Computed values

Within GGA-PBEsol, K6H4ClF (C2/m) is found to have a unit cell volume (24 atoms) of 551.0 Å³. Ru6Ir (R-3m) was studied in SG4, where its unit cell volume (hexagonal axes, 21 atoms) equals 282.7 Å³. Ta2AlC3 (Cmcm) was studied in PET-OMat-S (machine-learned potential), where its unit cell volume equals 259.9 Å³ and its number of atoms in the cell equals 24. Within r2SCAN+U, V4OF11 (P1) is found to have a unit cell volume (Z = 1) of 199.0 Å³. AgLuF4 (P4/mmm) was studied in HSE, where its unit cell volume equals 85.15 Å³, its number of atoms in the cell equals 6 and its volume per atom equals 14.19 Å³. Ga4InN4Sb (Cm) was studied in PET-OMAD-S (machine-learned potential), where its unit cell volume (20 atoms) equals 291.6 Å³. Ti5Mn4Cu (P4/mmm) was studied in MACE-MPA-0 (machine-learned potential), where its unit cell volume equals 134.3 Å³ and its number of atoms in the cell equals 10. Mn5O8 (R-3m) was studied in r2SCAN+U, where its unit cell volume (hexagonal axes) equals 417.3 Å³ and its number of atoms in the cell equals 39. Within r²SCAN, Hf3Pd12Au (P4/mmm) is found to have a unit cell volume of 252.2 Å³ and a number of atoms in the cell of 16. Fe3Ca2B5 (C2) was studied in r²SCAN, where its unit cell volume (Z = 2) equals 241.4 Å³ and its volume per atom equals 12.07 Å³. Within r2SCAN+rVV10, RhPtSe4 (C2/m) is found to have a unit cell volume of 239.0 Å³ and a number of formula units Z of 2. SnSi3 (P-4m2) was studied in PET-OMat-S (machine-learned potential), where its unit cell volume equals 95.27 Å³ and its number of formula units Z equals 1. Be2I3Br (P2_1) was studied in r2SCAN+rVV10, where its unit cell volume (12 atoms) equals 364.8 Å³ and its volume per atom equals 30.40 Å³. SnHfSi2O8 (I-4m2) was studied in GGA-PBEsol, where its unit cell volume equals 257.3 Å³ and its number of atoms in the cell equals 24. RhPTe (P2_13) was studied in r²SCAN, where its unit cell volume equals 223.1 Å³, its number of atoms in the cell equals 12 and its volume per atom equals 18.59 Å³. Within r²SCAN, CuLi2CsF5 (C2/c) is found to have a unit cell volume (36 atoms) of 607.7 Å³ and a volume per atom of 16.88 Å³. Within r²SCAN, La3Mg4Pt4 (Immm) is found to have a unit cell volume (22 atoms) of 495.2 Å³. Within r²SCAN, AlBaF5 (C2/c) is found to have a unit cell volume (28 atoms) of 392.3 Å³ and a volume per atom of 14.01 Å³. Within r2SCAN+D3(BJ), C6H10Cl4N4Pt (P-1) is found to have a unit cell volume (25 atoms) of 307.2 Å³. AlInO3 (R3c) was studied in GGA-PBEsol, where its unit cell volume (hexagonal axes) equals 306.4 Å³, its number of formula units Z equals 6 and its volume per atom equals 10.21 Å³. Within HSE, Rh2RuCuZr8 (I4/mmm) is found to have a unit cell volume of 459.0 Å³ and a number of atoms in the cell of 24. Ga2Au2AgSr (P-3m1) was studied in r²SCAN, where its unit cell volume equals 126.8 Å³ and its number of atoms in the cell equals 6. Within GGA-PBE, rock-salt PbSe (Fm-3m) is found to have a unit cell volume (8 atoms) of 239.3 Å³. Within revPBE+D3, KFeO2 (Pbca) is found to have a unit cell volume (Z = 16) of 1003 Å³ and a volume per atom of 15.67 Å³.